Computed values

Task: estimate the r²SCAN+rVV10 result for BaLiCl3 (space group Pm-3m).
Answer: conventional cell volume (Z = 1) 112.4 Å³ and volume per atom 22.49 Å³

Task: estimate the SevenNet-0 (machine-learned potential) result for Ce2SO3 (space group Pn-3m).
Answer: conventional cell volume (Z = 2) 192.3 Å³

Q: What does PET-OMat-S (machine-learned potential) give for V2Ti3CN4 (space group R-3m)?
A: The conventional cell volume (hexagonal axes) is 280.5 Å³, the number of atoms in the cell is 30 and the volume per atom is 9.351 Å³.

Q: What does PBEsol give for In2Ga3Al2As7 (space group R3m)?
A: The conventional cell volume (hexagonal axes) is 1020 Å³, the number of formula units Z is 3 and the volume per atom is 24.29 Å³.